compound; space group; functional; result
FeAu2Ni4; R-3m; MACE-MPA-0 (machine-learned potential); cell volume (hexagonal axes, Z = 3) 283.2 Å³
B1 Be2 F2 K1 O3; R32; DFT-PBEsol; "unit cell volume (hexagonal axes) 320.5 Å³; number of atoms in the cell 27"
zinc-blende GaAs; F-43m; PBE+D3; "unit cell volume 185.6 Å³; number of formula units Z 4"
S3 Sc1 Th1; Cmcm; r2SCAN+rVV10; unit cell volume (20 atoms) 425.0 Å³
Cu1 Mg1 Na1 Se2; P2/c; DFT-r2SCAN; unit cell volume (Z = 2) 235.6 Å³
Ca1 F2; Pnnm; PET-OMAD-S (machine-learned potential); unit-cell volume (Z = 2) 93.94 Å³
Cs2MnF6; Fm-3m; PET-OMat-S+D3(BJ) (machine-learned potential); "unit-cell volume 737.3 Å³; number of formula units Z 4"
Gd1 Mn1 Ru1 Si2; I-4m2; DFT-PBEsol; "unit cell volume 159.8 Å³; number of atoms in the cell 10"
Ag1 Cu4 Pt1 Sn2; Pmm2; PET-OMat-S (machine-learned potential); cell volume (Z = 1) 125.1 Å³
N5 Nb4; I4/m; DFT-PBEsol; conventional cell volume (Z = 2) 198.4 Å³
Ga1 In1 Zn2; P4/mmm; DFT-PBEsol; "unit-cell volume 71.63 Å³; number of formula units Z 1"
CaBi3; Pm-3m; r2SCAN+rVV10; "unit cell volume 120.6 Å³; number of atoms in the cell 4; volume per atom 30.15 Å³"
Pb2ZrTiO6; I4mm; SevenNet-l3i5 (machine-learned potential); unit-cell volume (20 atoms) 283.9 Å³
Cd1 O6 Pb2 W1; Fm-3m; DFT-r2SCAN; conventional cell volume (Z = 4) 562.8 Å³
CsLi2Cd2F7; Imm2; DFT-r2SCAN; unit cell volume (24 atoms) 345.1 Å³
In4PAsSb2; Amm2; DFT-r2SCAN; unit-cell volume (16 atoms) 496.1 Å³